At the r2SCAN+rVV10 level, ZrSi<sub>2</sub> (001) deposited on cubic BN (110) shows a minimum interfacial distance of 2.03 Å and an interface dipole potential step ΔV of -0.900 eV.